First-principles data

When Ru$_{3}$CaSr$_{2}$O$_{9}$ (Cmmm) is calculated with LDA, the cell volume is 344.5 Å³ and the number of formula units Z is 2.
We ran r²SCAN+rVV10 on Dy6FeTe2 (P-62m) and found that its cell volume is 235.7 Å³ and its number of formula units Z is 1.
We ran r2SCAN on PbK$_{2}$Ge$_{2}$Te$_{4}$ (C2/m) and found that its cell volume is 606.1 Å³ and its number of formula units Z is 2.
When NaRb$_{5}$O$_{2}$Te (P4/mmm) is calculated with TM, the cell volume (Z = 1) is 317.3 Å³.
We ran PBE on HfAl$_{2}$SrO$_{6}$ (Imm2) and found that its cell volume is 212.7 Å³ and its number of formula units Z is 2.
When SnAlPt (F-43m) is calculated with PBEsol, the cell volume (12 atoms) is 233.2 Å³.
We ran r2SCAN on AlMnCo$_{2}$ (Fm-3m) and found that its cell volume is 181.4 Å³, its number of formula units Z is 4 and its volume per atom is 11.34 Å³.
We ran r2SCAN on PdCuSe (C2/m) and found that its cell volume (12 atoms) is 195.7 Å³ and its volume per atom is 16.31 Å³.
When Zr$_{2}$HfC$_{3}$ (C2/m) is calculated with r2SCAN, the cell volume is 309.1 Å³ and the number of formula units Z is 4.
We ran PBEsol on MoTa$_{3}$ (P2/m) and found that its cell volume (Z = 1) is 67.99 Å³.
We ran r2SCAN on TaGaCd$_{2}$As$_{4}$ (Pmm2) and found that its cell volume (8 atoms) is 208.1 Å³.
We ran r2SCAN on Mn$_{4}$PdCo$_{3}$ (Im-3m) and found that its cell volume (Z = 2) is 199.4 Å³.